Simulation summary

| formula | space group | theory | mean distance from V to its 16 nearest neighbours [Å] |
|---|---|---|---|
| HfVCo2Si2 | Pmn21 | DFT (r2SCAN) | 2.872 |